DFT results

Calculations on Pt3Sn (111) on a sodium fluoride (001) (rock salt type) substrate with r²SCAN+rVV10 yield an interfacial spacing d of 2.68 Å.

Calculations on ruthenium (0001) on a La-terminated lanthanum oxyorthosilicate (010) (X1 oxyorthosilicate type) substrate with r²SCAN+rVV10 yield an interfacial spacing d of 1.76 Å.

Calculations on vanadium (110) on a zirconia (−111) (baddeleyite structure) substrate with r²SCAN+rVV10 yield an interfacial spacing d of 1.28 Å.

Calculations on titanium nitride (001) on a strontium fluoride (111) (fluorite type) substrate with r²SCAN+rVV10 yield an interfacial spacing d of 2.12 Å.

Calculations on tantalum (110) on an alumina (0001) (corundum structure) substrate with r²SCAN+rVV10 yield an interfacial spacing d of 2.11 Å.